First-principles data

When K9Co7O16 in P2, no. 3 (transition: Curie) is calculated with r²SCAN+U fit to orders, the mean-field TC from exchange constants fitted to the energies of magnetic configurations is 895 K, the θCW (fit to energies of magnetic configurations) is -941 K, the magnon bandwidth W from a fit to the energies of magnetic configurations is 147 meV and the Dsw (energy-mapping method) is 847 meV Å².